{"formula": "Ba2RuCuN", "sg": "P4/mmm", "xc": "r2SCAN+rVV10", "average partial charge on barium by Bader partitioning [e]": 1.20, "average partial charge on ruthenium by Bader partitioning [e]": -0.22, "average partial charge on copper by Bader partitioning [e]": -0.81, "average partial charge on nitrogen by Bader partitioning [e]": -1.36}
{"formula": "LaMg3As3", "sg": "Pnma", "xc": "r2SCAN shifted to the HSE06 gap", "static refractive index n(0)": 3.17, "high-frequency relative permittivity": 10.0, "real part of the complex refractive index at 589 nm": 4.01, "long-wavelength Δn": 0.104, "birefringence at 589 nm": 0.276, "direct absorption edge (α = 1 μm⁻¹) [eV]": 1.64}
{"formula": "Zr2Be2Al", "sg": "P4/mbm", "xc": "r²SCAN", "nearest-neighbour Be–Be distance [Å]": 2.20, "closest Be–Al contact distance [Å]": 2.53, "closest Zr–Be contact distance [Å]": 2.70}
{"formula": "ZrRhZn4", "sg": "F-43m", "xc": "r²SCAN", "Zr magnetic moment [μB]": 0.43, "Rh magnetic moment [μB]": 0.19}
{"formula": "InAlBP3", "sg": "Cm", "xc": "GGA-PBEsol", "remark": "doubtful", "average high-frequency dielectric constant": 10.87, "orientationally averaged refractive index in the long-wavelength limit": 3.296}
{"formula": "InAs–InP1−xSbx (x = 0.3125) heterointerface, strained to GaSb (001)", "xc": "HSE06 with spin–orbit coupling", "valence band offset ΔEv (positive if lower in the second layer) [eV]": -0.120, "calculated bandgap of the first layer [eV]": 0.263}
{"formula": "EuAg2Zn3", "sg": "P6/mmm", "xc": "r²SCAN", "σ_abs/V for a small spherical nanoparticle in water at λ = 400–700 nm [μm²/μm³]": 26, "σ_abs/V for a small spherical nanoparticle in water at λ = 700–1350 nm [μm²/μm³]": 3.6}
{"formula": "octalithium plumbate", "sg": "R-3", "case": "electrons", "xc": "HSE06 with spin–orbit coupling", "thermoelectric power (TEP) at 600 K with doping of 1e+18 per cubic centimetre [μV K⁻¹]": -540, "thermoelectric power (TEP) at 600 K with doping of 1e+19 per cubic centimetre [μV K⁻¹]": -344, "thermoelectric power (TEP) at 600 K with doping of 1e+20 per cubic centimetre [μV K⁻¹]": -161, "thermoelectric power (TEP) at 600 K with doping of 1e+21 per cubic centimetre [μV K⁻¹]": -46}
{"formula": "macedonite (PTO)", "case": "300 K", "xc": "r²SCAN", "phonon frequency below which 50% of the heat is carried [cm-1]": 50, "phonon frequency below which 90% of the heat is carried [cm-1]": 346}
{"formula": "Ba2NCl", "sg": "R-3m", "case": "electrons", "xc": "HSE06 with spin–orbit coupling", "thermoelectric power (TEP) at 600 K with doping of 1e+18 per cubic centimetre [μV K⁻¹]": -618, "thermoelectric power (TEP) at 600 K with doping of 1e+19 per cubic centimetre [μV K⁻¹]": -420, "thermoelectric power (TEP) at 600 K with doping of 1e+20 per cubic centimetre [μV K⁻¹]": -228, "thermoelectric power (TEP) at 600 K with doping of 1e+21 per cubic centimetre [μV K⁻¹]": -77}
{"formula": "La4Ni3FeO12", "sg": "P-1", "xc": "HSE", "calculated single-spin-channel band gap [eV]": 3.83}
{"formula": "Ba2LaTaO6", "sg": "R-3", "case": "ε_[1-100] = +1.6%, uniaxial", "xc": "r²SCAN", "remark": "doubtful: the cells may differ in a second way, such as a distortion that only some of them made, so their differences needn't come from the stated change", "calculated band gap Eg [eV]": 4.10}